DFT results

1. Zr5PtZn4 in P4/mmm: r²SCAN ⟨ε2^inter⟩ (800–2500 nm) 35
2. MgTi4C3 in R-3m: r²SCAN spin polarization P of the electric current (P < 0 for minority spin) 0.00 %, lowest Drude plasma frequency in any crystal direction 2.25 eV, largest principal value of the plasma frequency tensor 2.80 eV, ρ × λ 22.7 10⁻¹⁶ Ω m², resistivity × electron MFP, best axis 19.4 10⁻¹⁶ Ω m², resistivity–mean free path product along the least favorable axis 34.3 10⁻¹⁶ Ω m²
3. Ba3Ce2O5Cl2 in I4/mmm: HSE06 calculated smallest direct band-gap energy Eg,dir 1.45 eV
4. Bi2Mg4O9 in P-3c1: G0W0 with spin-orbit coupling calculated energy band gap 3.36 eV
5. La3Bi2Se in Immm: r²SCAN+rVV10 Drude plasma energy ħΩ_p 3.13 eV, Fermi velocity vF (rms) 5.90 ×10⁵ m/s, electrical resistivity times electron MFP 30.2 ×10⁻¹⁶ Ω m², lowest plasma frequency ωp 2.93 eV, plasma frequency along the direction where it is highest 3.35 eV, ρ0λ along the best axis 27.3 ×10⁻¹⁶ Ω m²
6. A15 Cr3Ir, zinc replacing iridium (Zn_Ir), on 1 of 8 sublattice sites: HSE06 DOS within ~0.4 eV of EF 0.742 states/eV per atom
7. Cu0.75Ag2.25AsS4 in Pmn21, chemically disordered alloy: r²SCAN average volume per atom 21.3 Å3/atom
8. TiSiO4 in I-4: HSE06+BSE lowest direct exciton binding energy 2.287 eV, photon energy of the first optically allowed exciton resonance 4.101 eV, n(589 nm) with excitonic effects 1.689
9. InRuO3 in P-1: r²SCAN theoretical density 7.43 g/cc, energy relative to competing phases 187 meV/atom, atomization energy per atom 4.72 eV per atom, DOS at EF 0.06 per eV per atom
10. HfN(110)/TiN(001) interface: r²SCAN+rVV10 interface separation energy 2.62 J m⁻², Wad (capped at 2γ_metal) 2.62 J m⁻², vertical distance across the interface 2.13 Å
11. CuInZrTeSe2 in Cmcm: r²SCAN+rVV10 λ_dip (reflectance) 400 nm, dip reflectivity R_dip 36 %
12. Sr3Pb3SnS8 in R-3m: r²SCAN+rVV10 energy above the convex hull 52 meV/atom, atomization energy per atom 4.21 eV per atom, theoretical density 5.01 g/cc, formation energy per atom including spin-orbit coupling -1.279 eV per atom